DFT results

| Crystal | Space group | Functional | Remark | Result |
|---|---|---|---|---|
| MoSeS | P-6m2 | GFN1-xTB (tight binding) | doubtful: it relaxed to a cell whose proportions differ from the given one's by over 8% | cell volume (Z = 4) 228.7 Å³ |
| RuIr3 | Cmmm | PET-MAD-S 1.6 (machine-learned potential) | - | cell volume (8 atoms) 112.7 Å³ |
| Cd2GeSiAs4 | I-4 | r2SCAN+rVV10 | - | cell volume (16 atoms) 388.6 Å³ |
| K3PtO4 | Pnnm | r2SCAN | - | cell volume 313.9 Å³; number of atoms in the cell 16 |
| Cu2InAlS4 | I-42m | r2SCAN | - | cell volume 315.0 Å³; number of formula units Z 2 |
| K2PoCl6 | P21/c | r2SCAN+rVV10 | - | cell volume 529.2 Å³; number of formula units Z 2; volume per atom 29.40 Å³ |
| LaRu2Ge2 | I4/mmm | PBE | - | cell volume (Z = 2) 190.6 Å³; volume per atom 19.06 Å³ |
| Hf2Ti3N5 | I4/mmm | PET-OMat-S (machine-learned potential) | - | cell volume (20 atoms) 211.3 Å³; volume per atom 10.57 Å³ |
| NbMoBr6 | P-31m | r2SCAN+U+rVV10 | - | cell volume 233.2 Å³; number of atoms in the cell 8 |
| SrP3N6H | P21/c | r2SCAN | - | cell volume 513.9 Å³; number of atoms in the cell 44; volume per atom 11.68 Å³ |
| Ti2CGe MAX phase | P63/mmc | r2SCAN | - | cell volume 106.4 Å³; number of formula units Z 2 |
| BeZn4S5 | I-4m2 | BEEF-vdW | - | cell volume (20 atoms) 384.2 Å³ |
| Ba6MoWO12 | R-3 | PBEsol | - | cell volume (hexagonal axes) 1081 Å³; number of formula units Z 3 |
| Co3Au | Pm-3m | AM05 | - | cell volume 48.17 Å³; number of atoms in the cell 4 |
| A15 Mo3Ge | Pm-3n | PBEsol | - | cell volume (Z = 2) 118.4 Å³; volume per atom 14.80 Å³ |
| SrMgF4 | P21 | rVV10 | - | cell volume 972.7 Å³; number of atoms in the cell 72 |
| Sr2Cu2FeAlO7 | Ima2 | r2SCAN+U | - | cell volume (52 atoms) 642.7 Å³ |
| HfNi4Zn | F-43m | r2SCAN | - | cell volume (24 atoms) 298.3 Å³ |
| ZnAl2 | P-3m1 | PET-OMAD-S (machine-learned potential) | - | cell volume (3 atoms) 46.72 Å³; volume per atom 15.57 Å³ |
| O3-Na3Ni2SbO6 | - | r2SCAN | - | cell volume 258.5 Å³; number of formula units Z 2 |
| Sc2Ir3Si5 | Ibam | r2SCAN | - | cell volume 629.2 Å³; number of formula units Z 4 |
| Ta3Si | I4/mmm | vdW-DF-cx | - | cell volume 133.6 Å³; number of formula units Z 2 |
| AgC4O2Br2 | P21/c | r2SCAN+rVV10 | - | cell volume 586.1 Å³; number of atoms in the cell 36; volume per atom 16.28 Å³ |
| RbCaAu2As2 | P-3m1 | r2SCAN | - | cell volume (Z = 1) 157.2 Å³ |